Calculated properties

r2SCAN meta-GGA run on rhombohedral Mn₄PuS₈ (R3̄m) finished: net magnetic moment per formula unit = 20.00 μB
r2SCAN meta-GGA run on Bi4CrAl7O18 (P2) finished: net magnetic moment per formula unit = 3.0 μB
r2SCAN meta-GGA run on cubic ZrCoPtZn (F4̄3m) finished: net magnetic moment per formula unit = 0.00 μB
MS0 run on CoPd3 (P4/nmm) (remark: another spin order may be lower) finished: net magnetic moment per formula unit = 2.92 μB
HSE06 hybrid DFT run on ZnZrF6 (Fm-3m) finished: net magnetic moment per formula unit = 0.00 μB
r2SCAN meta-GGA run on cubic Fe₆PtGa (Fm3̄m) finished: net magnetic moment per formula unit = 17.05 μB
r2SCAN meta-GGA run on ZrB3 (P-31m) finished: net magnetic moment per formula unit = 0.00 μB
r2SCAN+rVV10 run on rhombohedral AuCrTeSe (R3m) finished: net magnetic moment per formula unit = 0.00 μB
DFT (PBE) run on Heusler DyAu₂In (remark: 4f moments left out) finished: net magnetic moment per formula unit = 0.00 μB
r2SCAN meta-GGA run on W2Ge (Cmcm) finished: net magnetic moment per formula unit = 0.00 μB
BEEF-vdW run on CsCl-type HfRh finished: net magnetic moment per formula unit = 0.00 μB
r2SCAN meta-GGA run on Ca2O (Fm-3m) finished: net magnetic moment per formula unit = 0.00 μB
r2SCAN meta-GGA run on monoclinic Ta₂CrMn₂V (C2/m) (remark: doubtful; another spin order may be lower) finished: net magnetic moment per formula unit = 2.42 μB
r2SCAN meta-GGA run on cubic MoIrAl₃ (Pm3̄m) finished: net magnetic moment per formula unit = 1.62 μB
DFT (PBEsol) run on Mg2HfIr2Au (P4/mmm) finished: net magnetic moment per formula unit = 0.00 μB
DFT (PBEsol) run on R-phase BiFeO₃ (remark: not the ground state) finished: net magnetic moment per formula unit = 4.33 μB